Calculated properties

AlAs (110) covered by cubic CdS (110); r2SCAN+rVV10; interfacial separation energy per unit area: 1.68 J/m²; minimum atom–atom separation across the interface: 2.30 Å; potential step due to the interface dipole: -0.12 eV
MoW3Ta3 (R3m, #160); MACE-MPA-0 (machine-learned potential); average volume per atom: 16.8 Å³/atom
(01-12) SrMnC2O6 surface (R-3, #148), top layer half a layer of O, then C, O, half a layer of O and SrMn; r2SCAN+U; site-projected magnetic moment of the outermost Mn atoms: 4.17 μB
Nb4Se5STe2 (P1, #1); rVV10; average volume per atom: 24.0 Å³/atom
Pd2Mg (I4/mmm, #139); r²SCAN; Pd 4d partial density of states at the Fermi level per eV per Pd atom: 0.22
Pb4SrSe5 (P4/mmm, #123); AMSET without the carriers' screening of phonons (r2SCAN's bands fitted to HSE06's, with spin-orbit coupling); n-type carrier mobility at 600 K computed with AMSET: 134 cm2/V·s; peak n-type thermoelectric power factor S²σ at 600 K from AMSET: 5.4 μW/(cm K²); thermoelectric power from AMSET for 10¹⁹ electrons/cm³ at 600 K: -159 μV K⁻¹; maximum n-type thermoelectric figure of merit at 600 K for an assumed κL: 0.20; AMSET electron mobility along the second-best axis at 600 K: 139 cm2/V·s; polar optical phonon scattering rate of electrons in the pure crystal at 600 K: 111.1 per ps
CrNpO6H2 (P-1, #2); r2SCAN+U; shortest O–H distance: 0.97 Å; shortest Np–O distance: 1.90 Å; shortest Cr–O distance: 1.96 Å
AgYBaTe2Se (Cmcm, #63); r2SCAN+rVV10; incompressibility: 46 GPa
AgCoY2C (P4/mmm, #123); r²SCAN; Y 4d partial density of states at the Fermi level per eV per Y atom: 0.50; Co 3d partial density of states at the Fermi level per eV per Co atom: 0.54; Ag 4d partial density of states at the Fermi level per eV per Ag atom: 0.040; C 2p partial density of states at the Fermi level per eV per C atom: 0.10
C2H10GaN (C2/c, #15); r2SCAN+rVV10; effective hole mass along a direction tilted 7° from the c axis: 4.1 m0; b-axis hole effective mass: 4.8 m0; mh at 7° to the (100) plane normal: 21 m0
Zr4CoS8 (C2/m, #12); r²SCAN; ρλ figure of merit along the worst transport axis: 120 ×10⁻¹⁶ Ω m²; transport spin polarisation: -16 %
Ba4GeP4 (P-43n); r2SCAN+rVV10; bandgap pressure coefficient αP: -23.6 meV/GPa; calculated bandgap volume deformation potential αV: 1.06 eV; calculated volume deformation potential of the minimum direct band gap: 1.01 eV; bulk modulus B: 44.8 GPa
Hg2Pb2Se3Te (P3m1, #156); SevenNet-l3i5 (machine-learned potential) (remark: without LO-TO splitting); ω_max(Γ): 143 cm^-1
GaIrY2 (P4/mmm, #123); r²SCAN; number of 4p electrons per gallium atom in filled states: 2.3; centre of gravity of the occupied Ga 4p states with respect to the Fermi energy: -2.21 eV
AuTi4SbN2 (P-6m2, #187); r²SCAN; CIELAB lightness: 82; a* value: -3; b* (CIELAB color): 5; C*ab: 6
Sn2Mg3O7 (Cmc21, #36), holes; r2SCAN with spin–orbit coupling (remark: The holes are so heavy that they may hop rather than move in bands, which the calculation assumes); maximum PF/τ at 300 K: 12 ×10¹⁰ W/(m K² s); maximum PF/τ at 600 K: 14 ×10¹⁰ W/(m K² s); maximum PF/τ at 900 K: 14 ×10¹⁰ W/(m K² s)
CdCsAs (P4/nmm, #129); GGA-PBEsol (remark: doubtful: two programs disagree under PBEsol); lattice thermal conductivity κL along c at 300 K: 0.606 W/(m·K)
Sc2AsS (R-3m); r²SCAN; phonon energy ħω below which 50% of the resistivity ρ(77 K) arises: 22 meV
IrCo6Fe5 (Cmmm, #65); r²SCAN; spontaneous magnetization: 2.23 T; DOS spin polarization at EF: -55 %
Y3Pt4Ga2 (C2/m); r²SCAN; incompressibility: 120 GPa
(11-20) AgNa4I5 surface (R-3m, #166), 4.5 Å thick film; HSE; mean nearest-neighbour (NN) spacing: 2.967 Å; extent of the slab's atomic coordinates along the surface normal: 2.838 Å; minimum atomic pair distance r_min: 2.858 Å
ZnCdRb2Sb2 (P-6m2, #187); BEEF-vdW; lowest Γ-point phonon frequency excluding acoustic modes (imaginary reported as negative): 28.63 cm^-1
ScZn2SbO6 (R3, #146); r²SCAN (remark: signs depend on the cell's orientation); piezoelectric stress coefficient e11: -0.14 C/m2; piezoelectric stress coefficient e14: -0.08 C/m2; piezoelectric stress coefficient e15: -0.43 C/m2; piezoelectric stress coefficient e22: 0.06 C/m2; piezoelectric stress coefficient e31: -1.09 C/m2; piezoelectric stress coefficient e33: -0.27 C/m2
Ac6AsP5 (C2/m, #12); r2SCAN+rVV10; average volume per atom: 31.4 Å³/atom